compound  space group  method  result  experiment
MgPd₅Ag₄  P4/mmm  r2SCAN  E above hull 35 meV/atom; cohesive energy 3.57 eV per atom; DOS(EF) 0.21 per eV per atom; band value of the electronic specific heat coefficient 4.9 mJ/(mol K²); density 10.26 g/cm^3  -
BaNi₄Sb₂  R-3m  r2SCAN  E above hull 53 meV/atom; cohesive energy 4.05 eV per atom; DOS(EF) 0.50 per eV per atom; band value of the electronic specific heat coefficient 8.33 mJ/(mol K²); density 7.71 g/cm^3; formation energy per atom including spin-orbit coupling -0.374 eV per atom  -
La₂RhPt₃Sn₄  P-4m2  r2SCAN  E above hull 16 meV/atom; cohesive energy 5.28 eV per atom; DOS(EF) 0.56 per eV per atom; band value of the electronic specific heat coefficient 13.2 mJ/(mol K²); density 10.63 g/cm^3; formation energy per atom including spin-orbit coupling -0.924 eV per atom  -
La₄Bi₂PN₂  C2/m  r²SCAN+rVV10  E above hull 105 meV/atom; cohesive energy 5.29 eV per atom; DOS(EF) 0.26 per eV per atom; band value of the electronic specific heat coefficient 5.58 mJ/(mol K²); density 6.40 g/cm^3; formation energy per atom including spin-orbit coupling -1.399 eV per atom  -
PuB6  Pm-3m  r2SCAN  E above hull 0.0 meV/atom; cohesive energy 6.28 eV per atom; DOS(EF) 0.36 per eV per atom; band value of the electronic specific heat coefficient 5.88 mJ/(mol K²); density 7.37 g/cm^3; formation energy per atom including spin-orbit coupling -0.484 eV per atom  density 7.249 g/cm³ (cubic)
Sr2RhZn3Ga4  P-4m2  r2SCAN  E above hull 65 meV/atom; cohesive energy 2.93 eV per atom; DOS(EF) 0.44 per eV per atom; band value of the electronic specific heat coefficient 10.3 mJ/(mol K²); density 6.29 g/cm^3  -
FeRh₂Ir  Cm  r2SCAN  E above hull 32 meV/atom; cohesive energy 5.77 eV per atom; DOS(EF) 0.84 per eV per atom; band value of the electronic specific heat coefficient 7.92 mJ/(mol K²); density 13.89 g/cm^3; formation energy per atom including spin-orbit coupling -0.105 eV per atom  -
ScZr2Ru5B2  P4/mbm  r2SCAN  E above hull 33 meV/atom; cohesive energy 6.57 eV per atom; DOS(EF) 0.62 per eV per atom; band value of the electronic specific heat coefficient 14.7 mJ/(mol K²); density 9.01 g/cm^3  -
NiAs-type cobalt(II) selenide (CoSe)  P6₃/mmc  r2SCAN  E above hull 85 meV/atom; cohesive energy 3.85 eV per atom; DOS(EF) 0.51 per eV per atom; band value of the electronic specific heat coefficient 2.40 mJ/(mol K²); density 7.32 g/cm^3  cohesive energy 3.74 eV per atom (heats of formation), density 7.65 g/cm³ (288 to 298 K)
CaPd₄In₃  P4/mmm  r2SCAN  E above hull 40 meV/atom; cohesive energy 3.85 eV per atom; DOS(EF) 0.38 per eV per atom; band value of the electronic specific heat coefficient 7.20 mJ/(mol K²); density 9.21 g/cm^3  -
CaCu₃Mn₂Ru₂O₁₂  C2/m  r²SCAN+U  E above hull 16 meV/atom; DOS(EF) 0.14 per eV per atom; band value of the electronic specific heat coefficient 6.8 mJ/(mol K²); density 6.06 g/cm^3  -
SrCaZn  P4/mmm  r2SCAN  E above hull 31 meV/atom; cohesive energy 1.92 eV per atom; DOS(EF) 0.76 per eV per atom; band value of the electronic specific heat coefficient 5.37 mJ/(mol K²); density 3.17 g/cm^3  -
CaScZn₄  F-43m  r2SCAN  E above hull 62 meV/atom; cohesive energy 2.30 eV per atom; DOS(EF) 0.45 per eV per atom; band value of the electronic specific heat coefficient 6.30 mJ/(mol K²); density 5.37 g/cm^3  -
Ba₈RhPdPt₂  Cmmm  r2SCAN  E above hull 10 meV/atom; cohesive energy 3.62 eV per atom; DOS(EF) 0.43 per eV per atom; band value of the electronic specific heat coefficient 12.1 mJ/(mol K²); density 5.44 g/cm^3; formation energy per atom including spin-orbit coupling -0.497 eV per atom  -
Y₈CAs₃S₃  R-3m  r2SCAN  E above hull 64 meV/atom; cohesive energy 5.59 eV per atom; DOS(EF) 0.39 per eV per atom; band value of the electronic specific heat coefficient 14.0 mJ/(mol K²); density 4.90 g/cm^3  -
Co₇Ni₂  P-31m  r2SCAN  E above hull 32 meV/atom; cohesive energy 4.70 eV per atom; DOS(EF) 0.89 per eV per atom; band value of the electronic specific heat coefficient 18.81 mJ/(mol K²); density 9.15 g/cm^3  -